{"compound": "tetragonal Ni1 Te4 Y5", "space_group": "#87", "method": "HSE06 hybrid DFT", "cell volume (20 atoms) [Å³]": 561.1}
{"compound": "tetragonal K1 Na1 Te2 Zn1", "space_group": "#119", "method": "WC", "cell volume (10 atoms) [Å³]": 306.2}
{"compound": "orthorhombic Ni1 Si2 Sr1", "space_group": "#63", "method": "r2SCAN meta-GGA", "cell volume [Å³]": 292.0, "number of atoms in the cell": 16}
{"compound": "rhombohedral S3 Sc2", "space_group": "#167", "method": "r2SCAN meta-GGA", "cell volume (hexagonal axes, 30 atoms) [Å³]": 635.4}
{"compound": "cubic Al1 F6 Li1 Rb2", "space_group": "#225", "method": "r2SCAN meta-GGA", "cell volume (40 atoms) [Å³]": 526.4}
{"compound": "cubic Fe", "space_group": "#225", "method": "DFT (PBEsol)", "cell volume [Å³]": 40.08, "number of atoms in the cell": 4, "volume per atom [Å³]": 10.02}
{"compound": "monoclinic In4 N3 P1", "space_group": "#6", "method": "DFT (PBEsol)", "cell volume (Z = 1) [Å³]": 141.0}
{"compound": "In3GaScAlN6", "space_group": "Cm", "method": "r2SCAN meta-GGA", "cell volume (Z = 2) [Å³]": 330.6}
{"compound": "Zr4FeCu3", "space_group": "P4/mmm", "method": "DFT (PBEsol)", "cell volume [Å³]": 131.7, "number of atoms in the cell": 8}
{"compound": "orthorhombic Co1 Hf1 Zn1", "space_group": "#63", "method": "DFT (PBEsol)", "cell volume (12 atoms) [Å³]": 174.9, "volume per atom [Å³]": 14.57}
{"compound": "TaRhIr2", "space_group": "P4/mmm", "method": "r2SCAN meta-GGA", "cell volume [Å³]": 58.72, "number of atoms in the cell": 4}
{"compound": "rhombohedral F4 H7 N1", "space_group": "#161", "method": "r²SCAN+rVV10", "cell volume (hexagonal axes, Z = 6) [Å³]": 582.5}
{"compound": "KBa12Ag5", "space_group": "Immm", "method": "r2SCAN meta-GGA", "cell volume (Z = 2) [Å³]": 1771}
{"compound": "NbRuSb half-Heusler", "method": "PET-OMat-S+D3(BJ) (machine-learned potential)", "cell volume [Å³]": 230.8, "number of atoms in the cell": 12}
{"compound": "orthorhombic Cr2 La1 Li1 O6", "space_group": "#26", "method": "PBE+U", "cell volume (20 atoms) [Å³]": 221.0}
{"compound": "orthorhombic ordered CsCl0.2I0.8", "space_group": "#71", "method": "HSE06 hybrid DFT", "cell volume (20 atoms) [Å³]": 1128, "volume per atom [Å³]": 56.40}
{"compound": "orthorhombic O20 Rh7 V3", "space_group": "#65", "method": "r2SCAN meta-GGA", "cell volume [Å³]": 610.8, "number of formula units Z": 2, "volume per atom [Å³]": 10.18}
{"compound": "rhombohedral ordered Cd0.75Zn0.25O", "space_group": "#166", "method": "r²SCAN+rVV10", "cell volume (hexagonal axes) [Å³]": 288.7, "number of atoms in the cell": 24, "volume per atom [Å³]": 12.03}
{"compound": "orthorhombic B15 Na1", "space_group": "#74", "method": "PBE0", "cell volume [Å³]": 500.5, "number of atoms in the cell": 64}
{"compound": "tetragonal Al1 Ca1 Sr1", "space_group": "#129", "method": "r²SCAN+D3(BJ)", "cell volume [Å³]": 211.5, "number of formula units Z": 2}
{"compound": "NaCl-type GdN", "method": "r2SCAN meta-GGA", "cell volume (Z = 4) [Å³]": 123.0}
{"compound": "monoclinic O", "space_group": "#12", "method": "DFT-LDA", "cell volume [Å³]": 171.4, "number of atoms in the cell": 16, "volume per atom [Å³]": 10.71}
{"compound": "orthorhombic Ac1 Pt1 Sn2", "space_group": "#63", "method": "r2SCAN meta-GGA", "cell volume (Z = 4) [Å³]": 425.0, "volume per atom [Å³]": 26.56}
{"compound": "trigonal N2 Si1 Zn1", "space_group": "#156", "method": "DFT (PBEsol)", "cell volume (Z = 1) [Å³]": 41.80}